According to DFT-r2SCAN, Sr2CaMg5 in I4/mmm, tetragonal has an imaginary part of the interband dielectric function at 3 eV of 4.7 and an imaginary part of the interband dielectric function at 5 eV of 1.7.

According to DFT-r2SCAN, ordered SrPd2Sb1.5As0.5 in P-4m2, tetragonal has an imaginary part of the interband dielectric function at 3 eV of 4.9 and an imaginary part of the interband dielectric function at 5 eV of 7.1.

According to DFT-r2SCAN, Sr2InSn2 in C2/m has an imaginary part of the interband dielectric function at 3 eV of 15 and an imaginary part of the interband dielectric function at 5 eV of 5.0.

At the DFT-r2SCAN level, Sc2CuIn in P4/mmm, tetragonal shows an imaginary part of the interband dielectric function at 0.5 eV of 20, an imaginary part of the interband dielectric function at 0.75 eV of 11, an imaginary part of the interband dielectric function at 1 eV of 16, an imaginary part of the interband dielectric function at 1.25 eV of 18, an imaginary part of the interband dielectric function at 1.5 eV of 21 and an imaginary part of the interband dielectric function at 2 eV of 17.